At the DFT-r2SCAN level, MnPd5Al2 [I4/mmm] shows an intraband plasma frequency of 4.45 eV, a √⟨v_F²⟩ of 6.07 ×10⁵ m/s, a ρ_0λ product of 16.1 ×10⁻¹⁶ Ω m², a plasma frequency along the direction where it is lowest of 4.42 eV, a ħω_p (max) of 4.51 eV and a best-axis ρλ of 15.8 ×10⁻¹⁶ Ω m².
According to DFT-r2SCAN, MoCoZn2 [P4mm] has an intraband plasma frequency of 4.57 eV, a √⟨v_F²⟩ of 6.03 ×10⁵ m/s, a ρ_0λ product of 14.7 ×10⁻¹⁶ Ω m², a plasma frequency along the direction where it is lowest of 3.33 eV, a ħω_p (max) of 5.08 eV and a best-axis ρλ of 11.8 ×10⁻¹⁶ Ω m².
According to DFT-r2SCAN, V2CrRh [P4/mmm] has an intraband plasma frequency of 3.70 eV, a √⟨v_F²⟩ of 3.32 ×10⁵ m/s, a ρ_0λ product of 13.5 ×10⁻¹⁶ Ω m², a plasma frequency along the direction where it is lowest of 3.38 eV, a ħω_p (max) of 3.85 eV and a best-axis ρλ of 12.4 ×10⁻¹⁶ Ω m².
At the DFT-r2SCAN level, HfPd2Au4 [C2/m] shows an intraband plasma frequency of 4.44 eV, a √⟨v_F²⟩ of 5.81 ×10⁵ m/s, a ρ_0λ product of 15.3 ×10⁻¹⁶ Ω m², a plasma frequency along the direction where it is lowest of 3.78 eV, a ħω_p (max) of 4.81 eV and a best-axis ρλ of 13.1 ×10⁻¹⁶ Ω m².
According to DFT-r2SCAN, YScCo2Ga [Imm2] has an intraband plasma frequency of 2.21 eV, a √⟨v_F²⟩ of 2.15 ×10⁵ m/s, a ρ_0λ product of 23.8 ×10⁻¹⁶ Ω m², a plasma frequency along the direction where it is lowest of 1.61 eV, a ħω_p (max) of 2.62 eV and a best-axis ρλ of 18.3 ×10⁻¹⁶ Ω m².
According to DFT-r2SCAN, Nb5AlSn2 [I4/mcm] has an intraband plasma frequency of 2.91 eV, a √⟨v_F²⟩ of 3.18 ×10⁵ m/s, a ρ_0λ product of 20.6 ×10⁻¹⁶ Ω m², a plasma frequency along the direction where it is lowest of 2.49 eV, a ħω_p (max) of 3.60 eV and a best-axis ρλ of 15.6 ×10⁻¹⁶ Ω m².
At the DFT-r2SCAN level, Mg2Ni5ZnB2 [P4/mbm] shows an intraband plasma frequency of 3.94 eV, a √⟨v_F²⟩ of 3.93 ×10⁵ m/s, a ρ_0λ product of 14.4 ×10⁻¹⁶ Ω m², a plasma frequency along the direction where it is lowest of 3.28 eV, a ħω_p (max) of 5.02 eV and a best-axis ρλ of 9.66 ×10⁻¹⁶ Ω m².
According to DFT-r2SCAN, Mg6Ga8Al [R-3] has an intraband plasma frequency of 5.96 eV, a √⟨v_F²⟩ of 8.49 ×10⁵ m/s, a ρ_0λ product of 12.5 ×10⁻¹⁶ Ω m², a plasma frequency along the direction where it is lowest of 5.84 eV, a ħω_p (max) of 6.01 eV and a best-axis ρλ of 12.3 ×10⁻¹⁶ Ω m².
According to DFT-r2SCAN, HfZr2N3 [Immm] has an intraband plasma frequency of 8.00 eV, a √⟨v_F²⟩ of 9.69 ×10⁵ m/s, a ρ_0λ product of 7.77 ×10⁻¹⁶ Ω m², a plasma frequency along the direction where it is lowest of 7.05 eV, a ħω_p (max) of 8.84 eV and a best-axis ρλ of 6.61 ×10⁻¹⁶ Ω m².
At the DFT-r2SCAN level, Zr2Mo3Si4 [Pnma] shows an intraband plasma frequency of 2.39 eV, a √⟨v_F²⟩ of 2.61 ×10⁵ m/s, a ρ_0λ product of 24.2 ×10⁻¹⁶ Ω m², a plasma frequency along the direction where it is lowest of 1.77 eV, a ħω_p (max) of 2.89 eV and a best-axis ρλ of 16.2 ×10⁻¹⁶ Ω m².
According to DFT-r2SCAN, Zn5GaAl2 [Immm] has an intraband plasma frequency of 9.18 eV, a √⟨v_F²⟩ of 12.7 ×10⁵ m/s, a ρ_0λ product of 7.78 ×10⁻¹⁶ Ω m², a plasma frequency along the direction where it is lowest of 8.11 eV, a ħω_p (max) of 10.09 eV and a best-axis ρλ of 6.64 ×10⁻¹⁶ Ω m².
According to DFT-r2SCAN, FeNiAu2 [P4mm] has an intraband plasma frequency of 6.55 eV, a √⟨v_F²⟩ of 7.48 ×10⁵ m/s, a ρ_0λ product of 10.7 ×10⁻¹⁶ Ω m², a plasma frequency along the direction where it is lowest of 6.15 eV, a ħω_p (max) of 6.74 eV and a best-axis ρλ of 9.79 ×10⁻¹⁶ Ω m².
At the DFT-r2SCAN level, CaCu2In4 [Pnma] shows an intraband plasma frequency of 4.20 eV, a √⟨v_F²⟩ of 6.67 ×10⁵ m/s, a ρ_0λ product of 20.5 ×10⁻¹⁶ Ω m², a plasma frequency along the direction where it is lowest of 2.46 eV, a ħω_p (max) of 5.72 eV and a best-axis ρλ of 11.6 ×10⁻¹⁶ Ω m².
At the r²SCAN+rVV10 level, Tl3UNp3S8 [R-3m] shows an intraband plasma frequency of 1.10 eV, a √⟨v_F²⟩ of 2.45 ×10⁵ m/s, a ρ_0λ product of 103 ×10⁻¹⁶ Ω m², a plasma frequency along the direction where it is lowest of 0.06 eV, a ħω_p (max) of 1.35 eV and a best-axis ρλ of 69.1 ×10⁻¹⁶ Ω m².
At the DFT-r2SCAN level, LaIrZnGe2 [I-4m2] shows an intraband plasma frequency of 3.19 eV, a √⟨v_F²⟩ of 3.98 ×10⁵ m/s, a ρ_0λ product of 21.4 ×10⁻¹⁶ Ω m², a plasma frequency along the direction where it is lowest of 3.03 eV, a ħω_p (max) of 3.48 eV and a best-axis ρλ of 19.8 ×10⁻¹⁶ Ω m².
At the DFT-r2SCAN level, V2CoNi6 [Fmmm] shows an intraband plasma frequency of 2.56 eV, a √⟨v_F²⟩ of 1.97 ×10⁵ m/s, a ρ_0λ product of 16.6 ×10⁻¹⁶ Ω m², a plasma frequency along the direction where it is lowest of 1.74 eV, a ħω_p (max) of 2.97 eV and a best-axis ρλ of 12.6 ×10⁻¹⁶ Ω m².
According to DFT-r2SCAN, BaRhAl2 [Cmcm] has an intraband plasma frequency of 3.64 eV, a √⟨v_F²⟩ of 4.96 ×10⁵ m/s, a ρ_0λ product of 20.7 ×10⁻¹⁶ Ω m², a plasma frequency along the direction where it is lowest of 2.31 eV, a ħω_p (max) of 4.31 eV and a best-axis ρλ of 16.5 ×10⁻¹⁶ Ω m².
At the DFT-r2SCAN level, ScPt2Si3 [C2/m] shows an intraband plasma frequency of 3.60 eV, a √⟨v_F²⟩ of 5.89 ×10⁵ m/s, a ρ_0λ product of 23.6 ×10⁻¹⁶ Ω m², a plasma frequency along the direction where it is lowest of 2.19 eV, a ħω_p (max) of 4.71 eV and a best-axis ρλ of 13.9 ×10⁻¹⁶ Ω m².
At the DFT-r2SCAN level, Ru2GeSi [P4/mmm] shows an intraband plasma frequency of 5.87 eV, a √⟨v_F²⟩ of 10.8 ×10⁵ m/s, a ρ_0λ product of 16.0 ×10⁻¹⁶ Ω m², a plasma frequency along the direction where it is lowest of 5.26 eV, a ħω_p (max) of 6.15 eV and a best-axis ρλ of 14.7 ×10⁻¹⁶ Ω m².
According to DFT-r2SCAN, YPd6Si4 [P-6m2] has an intraband plasma frequency of 3.27 eV, a √⟨v_F²⟩ of 4.05 ×10⁵ m/s, a ρ_0λ product of 22.0 ×10⁻¹⁶ Ω m², a plasma frequency along the direction where it is lowest of 3.10 eV, a ħω_p (max) of 3.59 eV and a best-axis ρλ of 16.6 ×10⁻¹⁶ Ω m².
At the DFT-r2SCAN level, Sc4SiSe2 [Cmcm] shows an intraband plasma frequency of 2.32 eV, a √⟨v_F²⟩ of 2.65 ×10⁵ m/s, a ρ_0λ product of 25.4 ×10⁻¹⁶ Ω m², a plasma frequency along the direction where it is lowest of 1.85 eV, a ħω_p (max) of 2.61 eV and a best-axis ρλ of 20.6 ×10⁻¹⁶ Ω m².
According to DFT-r2SCAN, FePd4In [C2/m] has an intraband plasma frequency of 5.36 eV, a √⟨v_F²⟩ of 5.67 ×10⁵ m/s, a ρ_0λ product of 11.8 ×10⁻¹⁶ Ω m², a plasma frequency along the direction where it is lowest of 4.94 eV, a ħω_p (max) of 5.64 eV and a best-axis ρλ of 9.99 ×10⁻¹⁶ Ω m².
At the DFT-r2SCAN level, Ba2AuAl3 [Fmmm] shows an intraband plasma frequency of 3.62 eV, a √⟨v_F²⟩ of 4.08 ×10⁵ m/s, a ρ_0λ product of 18.1 ×10⁻¹⁶ Ω m², a plasma frequency along the direction where it is lowest of 1.88 eV, a ħω_p (max) of 4.26 eV and a best-axis ρλ of 13.8 ×10⁻¹⁶ Ω m².
According to DFT-r2SCAN, MnNi5As [P4/mmm] has an intraband plasma frequency of 4.32 eV, a √⟨v_F²⟩ of 3.58 ×10⁵ m/s, a ρ_0λ product of 12.0 ×10⁻¹⁶ Ω m², a plasma frequency along the direction where it is lowest of 4.06 eV, a ħω_p (max) of 4.78 eV and a best-axis ρλ of 10.5 ×10⁻¹⁶ Ω m².
According to r²SCAN+rVV10, Ca3Zn2Bi4 [C2/m] has an intraband plasma frequency of 2.49 eV, a √⟨v_F²⟩ of 5.41 ×10⁵ m/s, a ρ_0λ product of 46.0 ×10⁻¹⁶ Ω m², a plasma frequency along the direction where it is lowest of 1.60 eV, a ħω_p (max) of 3.23 eV and a best-axis ρλ of 31.9 ×10⁻¹⁶ Ω m².
According to r²SCAN+rVV10, MnRhSe4 [P2/m] has an intraband plasma frequency of 2.68 eV, a √⟨v_F²⟩ of 3.62 ×10⁵ m/s, a ρ_0λ product of 26.4 ×10⁻¹⁶ Ω m², a plasma frequency along the direction where it is lowest of 2.10 eV, a ħω_p (max) of 2.97 eV and a best-axis ρλ of 21.6 ×10⁻¹⁶ Ω m².
At the DFT-r2SCAN level, Au3Zn2In2 [C2/m] shows an intraband plasma frequency of 7.32 eV, a √⟨v_F²⟩ of 11.6 ×10⁵ m/s, a ρ_0λ product of 11.1 ×10⁻¹⁶ Ω m², a plasma frequency along the direction where it is lowest of 6.50 eV, a ħω_p (max) of 7.83 eV and a best-axis ρλ of 10.2 ×10⁻¹⁶ Ω m².
At the DFT-r2SCAN level, V4GeC2 [R-3m] shows an intraband plasma frequency of 3.40 eV, a √⟨v_F²⟩ of 2.86 ×10⁵ m/s, a ρ_0λ product of 14.3 ×10⁻¹⁶ Ω m², a plasma frequency along the direction where it is lowest of 3.06 eV, a ħω_p (max) of 3.56 eV and a best-axis ρλ of 12.5 ×10⁻¹⁶ Ω m².
At the DFT-r2SCAN level, LaAgZn3 [P63/mmc] shows an intraband plasma frequency of 3.99 eV, a √⟨v_F²⟩ of 4.66 ×10⁵ m/s, a ρ_0λ product of 15.4 ×10⁻¹⁶ Ω m², a plasma frequency along the direction where it is lowest of 3.62 eV, a ħω_p (max) of 4.63 eV and a best-axis ρλ of 11.1 ×10⁻¹⁶ Ω m².
According to DFT-r2SCAN, YMgPt2 [P4/mmm] has an intraband plasma frequency of 6.24 eV, a √⟨v_F²⟩ of 9.46 ×10⁵ m/s, a ρ_0λ product of 12.4 ×10⁻¹⁶ Ω m², a plasma frequency along the direction where it is lowest of 5.99 eV, a ħω_p (max) of 6.70 eV and a best-axis ρλ of 10.4 ×10⁻¹⁶ Ω m².
According to DFT-r2SCAN, Sr2MgIn [Cmcm] has an intraband plasma frequency of 2.49 eV, a √⟨v_F²⟩ of 3.97 ×10⁵ m/s, a ρ_0λ product of 34.2 ×10⁻¹⁶ Ω m², a plasma frequency along the direction where it is lowest of 2.33 eV, a ħω_p (max) of 2.76 eV and a best-axis ρλ of 29.0 ×10⁻¹⁶ Ω m².
According to DFT-r2SCAN, ZrFeZn4 [F-43m] has an intraband plasma frequency of 1.59 eV, a √⟨v_F²⟩ of 1.83 ×10⁵ m/s and a ρ_0λ product of 39.7 ×10⁻¹⁶ Ω m².